First-principles data

DFT-r2SCAN gives orthorhombic MnAl2Ge (001) [Cmcm] (7.9 Å thick) a N(E) within ~0.2 eV of EF of 0.276 states/eV per atom, a near-EF spin polarization of 42.08 % and a highest spin magnetic moment among all atomic sites of 1.157 μB.